First-principles data

Ba2Sr2Bi2S [I4/mmm] by r²SCAN+rVV10 => electron density-of-states effective mass 0.34 mₑ, effective density of states at the conduction band edge at 300 K 5e+18 per cm³, splitting between the lowest and second-lowest conduction bands 0.48 eV, hole effective mass 0.60 mₑ, hole DOS effective mass 1.5 mₑ, effective DOS Nv (T = 300 K) 4.4e+19 per cm³
Bi2AgSe3F [P2_1/m, #11] by DFT (r2SCAN) => electron density-of-states effective mass 0.47 mₑ, effective density of states at the conduction band edge at 300 K 8e+18 per cm³, splitting between the lowest and second-lowest conduction bands 0.10 eV, hole effective mass 0.61 mₑ, hole DOS effective mass 1.1 mₑ, effective DOS Nv (T = 300 K) 3e+19 per cm³
W2H3P4O16 [P1, #1] by r²SCAN+U => electron density-of-states effective mass 5.6 mₑ, effective density of states at the conduction band edge at 300 K 3.3e+20 per cm³, spacing of the two lowest conduction bands in the spin channel of the CBM 0.23 eV, energy separation to the opposite-spin conduction band minimum 0.55 eV, hole effective mass 10 mₑ, hole DOS effective mass 7.4 mₑ
Rb2AgBaCl5 [Cmc21] by r²SCAN+rVV10 => electron density-of-states effective mass 0.47 mₑ, effective density of states at the conduction band edge at 300 K 8.2e+18 per cm³, splitting between the lowest and second-lowest conduction bands 0.59 eV, hole effective mass 4.5 mₑ, hole DOS effective mass 7.7 mₑ, effective DOS Nv (T = 300 K) 5.4e+20 per cm³
Np3BiRb4Te8 [R-3m, #166] by r²SCAN+rVV10 => electron density-of-states effective mass 0.96 mₑ, effective density of states at the conduction band edge at 300 K 2.4e+19 per cm³, spacing of the two lowest conduction bands in the spin channel of the CBM 0.02 eV, energy separation to the opposite-spin conduction band minimum 0.03 eV, hole effective mass 0.78 mₑ, hole DOS effective mass 1.0 mₑ
K2PtCl6-type ZrTl2Cl6 by r²SCAN+rVV10 => electron density-of-states effective mass 4.8 mₑ, effective density of states at the conduction band edge at 300 K 2.6e+20 per cm³, splitting between the lowest and second-lowest conduction bands 0.00 eV, hole effective mass 1.6 mₑ, hole DOS effective mass 8.6 mₑ, effective DOS Nv (T = 300 K) 6.4e+20 per cm³
SnTiLi4O6 [C2, #5] by DFT (r2SCAN) => electron density-of-states effective mass 3.2 mₑ, effective density of states at the conduction band edge at 300 K 1.4e+20 per cm³, splitting between the lowest and second-lowest conduction bands 0.32 eV, hole effective mass 2.7 mₑ, hole DOS effective mass 8.6 mₑ, effective DOS Nv (T = 300 K) 6.3e+20 per cm³
AlGaCdS4 [I-4, #82] by DFT (r2SCAN) => electron density-of-states effective mass 0.27 mₑ, effective density of states at the conduction band edge at 300 K 3.5e+18 per cm³, splitting between the lowest and second-lowest conduction bands 0.69 eV, hole effective mass 1.6 mₑ, hole DOS effective mass 3.0 mₑ, effective DOS Nv (T = 300 K) 1.3e+20 per cm³
Co3Ca2O8 [P6_3mc, #186] by r²SCAN+U => electron density-of-states effective mass 5.6 mₑ, effective density of states at the conduction band edge at 300 K 3.3e+20 per cm³, spacing of the two lowest conduction bands in the spin channel of the CBM 0.00 eV, energy separation to the opposite-spin conduction band minimum 0.33 eV, hole effective mass 4.7 mₑ, hole DOS effective mass 7.4 mₑ
Tl2SrZnF6 [C2/m] by DFT (r2SCAN) => electron density-of-states effective mass 0.54 mₑ, effective density of states at the conduction band edge at 300 K 9.9e+18 per cm³, splitting between the lowest and second-lowest conduction bands 1.22 eV, hole effective mass 3.2 mₑ, hole DOS effective mass 9.5 mₑ, effective DOS Nv (T = 300 K) 7.3e+20 per cm³
Hg3AsI3 [Pm] by r²SCAN+rVV10 => electron density-of-states effective mass 0.11 mₑ, effective density of states at the conduction band edge at 300 K 9.3e+17 per cm³, splitting between the lowest and second-lowest conduction bands 1.14 eV, hole effective mass 0.38 mₑ, hole DOS effective mass 0.94 mₑ, effective DOS Nv (T = 300 K) 2.3e+19 per cm³
YSeO3Cl [Pnma, #62] by DFT (r2SCAN) => electron density-of-states effective mass 13 mₑ, effective density of states at the conduction band edge at 300 K 1.2e+21 per cm³, splitting between the lowest and second-lowest conduction bands 0.00 eV, hole effective mass 4.3 mₑ, hole DOS effective mass 7.4 mₑ, effective DOS Nv (T = 300 K) 5.1e+20 per cm³
C16H18CuN4O12 [P-1] by r²SCAN+rVV10 => electron density-of-states effective mass 3.6 mₑ, effective density of states at the conduction band edge at 300 K 1.7e+20 per cm³, spacing of the two lowest conduction bands in the spin channel of the CBM 0.26 eV, energy separation to the opposite-spin conduction band minimum 0.00 eV, hole DOS effective mass 13 mₑ, effective DOS Nv (T = 300 K) 1.2e+21 per cm³
Sn2Be2As3P [C2, #5] by DFT (r2SCAN) => electron density-of-states effective mass 0.69 mₑ, effective density of states at the conduction band edge at 300 K 1.4e+19 per cm³, splitting between the lowest and second-lowest conduction bands 0.05 eV, hole effective mass 0.34 mₑ, hole DOS effective mass 0.70 mₑ, effective DOS Nv (T = 300 K) 1.5e+19 per cm³
Au2BaAs4 [Fddd, #70] by r²SCAN+rVV10 => electron density-of-states effective mass 0.42 mₑ, effective density of states at the conduction band edge at 300 K 6.8e+18 per cm³, splitting between the lowest and second-lowest conduction bands 0.08 eV, hole effective mass 0.27 mₑ, hole DOS effective mass 1.7 mₑ, effective DOS Nv (T = 300 K) 5.6e+19 per cm³
C2H4CdCl2N4 [P2_1/c, #14] by r²SCAN+rVV10 => electron density-of-states effective mass 5.3 mₑ, effective density of states at the conduction band edge at 300 K 3e+20 per cm³, splitting between the lowest and second-lowest conduction bands 0.00 eV, hole effective mass 8.9 mₑ, hole DOS effective mass 12 mₑ, effective DOS Nv (T = 300 K) 1e+21 per cm³
Al2Rb3H9 [P6_3/mmc, #194] by DFT (r2SCAN) => electron density-of-states effective mass 0.87 mₑ, effective density of states at the conduction band edge at 300 K 2e+19 per cm³, splitting between the lowest and second-lowest conduction bands 0.00 eV, hole effective mass 1.9 mₑ, hole DOS effective mass 3.9 mₑ, effective DOS Nv (T = 300 K) 2e+20 per cm³
SrMnInCl5 [C2/c] by r²SCAN+U+rVV10 => electron density-of-states effective mass 4.2 mₑ, effective density of states at the conduction band edge at 300 K 2.2e+20 per cm³, spacing of the two lowest conduction bands in the spin channel of the CBM 0.12 eV, hole effective mass 6.0 mₑ, hole DOS effective mass 5.3 mₑ, effective DOS Nv (T = 300 K) 3.1e+20 per cm³
WSI [F-43m] by DFT (r2SCAN) => electron density-of-states effective mass 1.5 mₑ, effective density of states at the conduction band edge at 300 K 4.8e+19 per cm³, splitting between the lowest and second-lowest conduction bands 0.58 eV, hole effective mass 13 mₑ, hole DOS effective mass 19 mₑ, effective DOS Nv (T = 300 K) 2.1e+21 per cm³
Rb3OsBr2F6 [P-3m1] by DFT (r2SCAN) => electron density-of-states effective mass 41 mₑ, effective density of states at the conduction band edge at 300 K 6.5e+21 per cm³, spacing of the two lowest conduction bands in the spin channel of the CBM 0.00 eV, hole effective mass 12 mₑ, hole DOS effective mass 15 mₑ, effective DOS Nv (T = 300 K) 1.5e+21 per cm³
VKRbCl6 [C2, #5] by r²SCAN+U+rVV10 => electron density-of-states effective mass 4.7 mₑ, effective density of states at the conduction band edge at 300 K 2.5e+20 per cm³, spacing of the two lowest conduction bands in the spin channel of the CBM 0.01 eV, energy separation to the opposite-spin conduction band minimum 0.81 eV, hole effective mass 5.4 mₑ, hole DOS effective mass 3.0 mₑ
stannite Cu2CdSiTe4 [I-42m] by r²SCAN+rVV10 => electron density-of-states effective mass 0.39 mₑ, effective density of states at the conduction band edge at 300 K 6.2e+18 per cm³, splitting between the lowest and second-lowest conduction bands 0.72 eV, hole effective mass 0.48 mₑ, hole DOS effective mass 1.1 mₑ, effective DOS Nv (T = 300 K) 3e+19 per cm³
SnBiLiCl6 [P-31c, #163] by r²SCAN+rVV10 => electron density-of-states effective mass 3.7 mₑ, effective density of states at the conduction band edge at 300 K 1.8e+20 per cm³, splitting between the lowest and second-lowest conduction bands 0.00 eV, hole effective mass 0.82 mₑ, hole DOS effective mass 0.78 mₑ, effective DOS Nv (T = 300 K) 1.7e+19 per cm³
Bi7Ti4TaO21 [C2] by DFT (r2SCAN) => electron density-of-states effective mass 2.0 mₑ, effective density of states at the conduction band edge at 300 K 7.2e+19 per cm³, splitting between the lowest and second-lowest conduction bands 0.00 eV, hole effective mass 4.9 mₑ, hole DOS effective mass 8.8 mₑ, effective DOS Nv (T = 300 K) 6.5e+20 per cm³
AuCsSiH6 [P1, #1] by DFT (r2SCAN) => electron density-of-states effective mass 1.5 mₑ, effective density of states at the conduction band edge at 300 K 4.4e+19 per cm³, splitting between the lowest and second-lowest conduction bands 0.74 eV, hole effective mass 7.5 mₑ, hole DOS effective mass 14 mₑ, effective DOS Nv (T = 300 K) 1.3e+21 per cm³
CrVO4-type InPO4 by DFT (r2SCAN) => electron density-of-states effective mass 0.40 mₑ, effective density of states at the conduction band edge at 300 K 6.4e+18 per cm³, splitting between the lowest and second-lowest conduction bands 1.15 eV, hole effective mass 4.1 mₑ, hole DOS effective mass 9.7 mₑ, effective DOS Nv (T = 300 K) 7.6e+20 per cm³
Cu3O2H2F4 [P2_1/c, #14] by DFT (r2SCAN) => electron density-of-states effective mass 8.0 mₑ, effective density of states at the conduction band edge at 300 K 5.6e+20 per cm³, spacing of the two lowest conduction bands in the spin channel of the CBM 0.00 eV, energy separation to the opposite-spin conduction band minimum 0.12 eV, hole effective mass 5.2 mₑ, hole DOS effective mass 3.7 mₑ
Hg2KCs3Cl8 [P-3m1, #164] by r²SCAN+rVV10 => electron density-of-states effective mass 0.63 mₑ, effective density of states at the conduction band edge at 300 K 1.3e+19 per cm³, splitting between the lowest and second-lowest conduction bands 0.49 eV, hole effective mass 3.8 mₑ, hole DOS effective mass 6.0 mₑ, effective DOS Nv (T = 300 K) 3.6e+20 per cm³
ZnTlSbF6 [P3, #143] by DFT (r2SCAN) => electron density-of-states effective mass 1.3 mₑ, effective density of states at the conduction band edge at 300 K 3.9e+19 per cm³, splitting between the lowest and second-lowest conduction bands 1.09 eV, hole effective mass 6.9 mₑ, hole DOS effective mass 12 mₑ, effective DOS Nv (T = 300 K) 1e+21 per cm³
K5LiAs2 [P63/mmc] by r²SCAN+rVV10 => electron density-of-states effective mass 0.20 mₑ, effective density of states at the conduction band edge at 300 K 2.2e+18 per cm³, splitting between the lowest and second-lowest conduction bands 0.81 eV, hole effective mass 4.1 mₑ, hole DOS effective mass 11 mₑ, effective DOS Nv (T = 300 K) 9.5e+20 per cm³
Zn3FeCr8Se16 [R3m] by DFT (r2SCAN) => electron density-of-states effective mass 0.66 mₑ, effective density of states at the conduction band edge at 300 K 1.3e+19 per cm³, spacing of the two lowest conduction bands in the spin channel of the CBM 0.04 eV, energy separation to the opposite-spin conduction band minimum 0.09 eV, hole effective mass 3.4 mₑ, hole DOS effective mass 2.2 mₑ
Rb2PoCl4 [I4/mmm, #139] by r²SCAN+rVV10 => electron density-of-states effective mass 3.1 mₑ, effective density of states at the conduction band edge at 300 K 1.4e+20 per cm³, splitting between the lowest and second-lowest conduction bands 0.42 eV, hole effective mass 2.9 mₑ, hole DOS effective mass 2.7 mₑ, effective DOS Nv (T = 300 K) 1.1e+20 per cm³